Ca3BiN (P63/mmc, hexagonal); r2SCAN+rVV10; average QTAIM charge of Ca: 1.36 e; average QTAIM charge of Bi: -2.11 e; average QTAIM charge of N: -1.96 e
Ca5SeS4 (C2/m), N on S's site, site 4i at 0.2 0 0.3, in the growth that favours it most; r2SCAN with HSE06 band edges; defect formation energy with E_F halfway between the VBM and CBM: 1.35 eV
luzonite-type In3GaAs4 (P-43m, cubic), Mg substituting for In, under the most favorable growth conditions for the defect; r2SCAN+rVV10 with HSE06 band edges; defect formation energy ΔH_D,q (q = 0, E_F = E_V): 0.83 eV; defect formation energy ΔH_D,q (q = -1, E_F = E_V): 0.85 eV
SrLa3Ru (Cmmm, orthorhombic); DFT-r2SCAN; worst-axis resistivity scaling figure of merit ρ_0 × λ: 31.0 ×10⁻¹⁶ Ω m²